{"compound": "hexagonal Rh", "space_group": "P6_3/mmc", "method": "GFN1-xTB (tight binding)", "cell volume (4 atoms) [Å³]": 57.28}
{"compound": "AlB2-type NbB2", "space_group": "P6/mmm", "method": "vdW-DF-C09", "unit-cell volume [Å³]": 27.55, "number of atoms in the cell": 3, "volume per atom [Å³]": 9.185}
{"compound": "La2Cu2Mg", "space_group": "P4/mbm", "method": "DFT (PBE)", "conventional cell volume (10 atoms) [Å³]": 248.7}
{"compound": "tetragonal CuPb2TeO6", "space_group": "I4/m", "method": "DFT (r2SCAN)", "unit-cell volume (20 atoms) [Å³]": 259.1}
{"compound": "rhombohedral TaKS3", "space_group": "R3m", "method": "DFT (r2SCAN)", "unit-cell volume (hexagonal axes) [Å³]": 351.7, "number of formula units Z": 3, "volume per atom [Å³]": 23.44}
{"compound": "monoclinic Ga15AlO32H16", "space_group": "P2", "method": "DFT (r2SCAN)", "volume of the unit cell [Å³]": 495.4, "number of formula units Z": 1}
{"compound": "orthorhombic AgLiTl2Br2Cl2", "space_group": "Pmm2", "method": "DFT (PBEsol)", "cell volume V [Å³]": 216.2, "number of atoms in the cell": 8}
{"compound": "orthorhombic Cr4Hf2Si5", "space_group": "Ibam", "method": "DFT (r2SCAN)", "cell volume (Z = 4) [Å³]": 602.8, "volume per atom [Å³]": 13.70}
{"compound": "Ni9Al6Si10", "space_group": "R3m", "method": "DFT (r2SCAN)", "cell volume (hexagonal axes) [Å³]": 981.8, "number of atoms in the cell": 75}
{"compound": "tetragonal Fe5Pb4O11", "space_group": "I-4", "method": "r2SCAN+U", "volume of the unit cell (40 atoms) [Å³]": 615.2, "volume per atom [Å³]": 15.38}
{"compound": "antiperovskite Ba3SnO", "space_group": "Pm-3m", "method": "r2SCAN+rVV10", "unit cell volume [Å³]": 160.7, "number of formula units Z": 1}
{"compound": "tetragonal HfZrSe4", "space_group": "P4/mmm", "method": "DFT (PBEsol)", "cell volume V [Å³]": 136.9, "number of formula units Z": 1}
{"compound": "tetragonal ThSiSe", "space_group": "I4/mmm", "method": "r2SCAN+rVV10", "conventional cell volume (12 atoms) [Å³]": 281.3}
{"compound": "brownmillerite In2Sr2O5", "space_group": "Ima2", "method": "SG4", "cell volume (Z = 4) [Å³]": 559.5}
{"compound": "tetragonal Sc8Si5", "space_group": "I4/mcm", "method": "DFT (r2SCAN)", "conventional cell volume [Å³]": 1016, "number of formula units Z": 4}
{"compound": "Mg2SnZnO4", "space_group": "Pmm2", "method": "vdW-DF-cx", "unit-cell volume [Å³]": 96.58, "number of formula units Z": 1, "volume per atom [Å³]": 12.07}
{"compound": "tetragonal Ag3Zr2", "space_group": "I4/mmm", "method": "r2SCAN+D3(BJ)-ATM", "volume of the unit cell [Å³]": 192.0, "number of formula units Z": 2, "volume per atom [Å³]": 19.20}
{"compound": "orthorhombic Sn16NiCa47O16", "space_group": "Fmm2", "method": "DFT (r2SCAN)", "unit cell volume (Z = 4) [Å³]": 7152}
{"compound": "FeGa4", "space_group": "P4/mmm", "method": "DFT (PBEsol)", "volume of the conventional unit cell (5 atoms) [Å³]": 82.01, "volume per atom [Å³]": 16.40}
{"compound": "rhombohedral YAgK2I6", "space_group": "R3", "method": "r2SCAN+SOC", "conventional cell volume (hexagonal axes, Z = 3) [Å³]": 1249}
{"compound": "cubic RuCeRa2O6", "space_group": "Fm-3m", "method": "DFT (r2SCAN)", "volume of the unit cell (Z = 4) [Å³]": 616.4}
{"compound": "InSb-I", "method": "DFT (r2SCAN)", "unit cell volume [Å³]": 282.1, "number of formula units Z": 4}
{"compound": "trigonal Be2KF5", "space_group": "P-3", "method": "DFT (r2SCAN)", "unit cell volume [Å³]": 201.9, "number of formula units Z": 2}
{"compound": "monoclinic Ni2Ir2ZrHf", "space_group": "Pm", "method": "PET-OMat-S (machine-learned potential)", "unit cell volume [Å³]": 95.66, "number of atoms in the cell": 6, "volume per atom [Å³]": 15.94}